Computed values

KBiTeS (R3m), wavelength: 2090 / crystal optics for second-harmonic generation (r2SCAN's bands, shifted to HSE06's gap) / birefringence Δn at 2090 nm: 0.977 / min. phase-matched λ2ω: 634 nm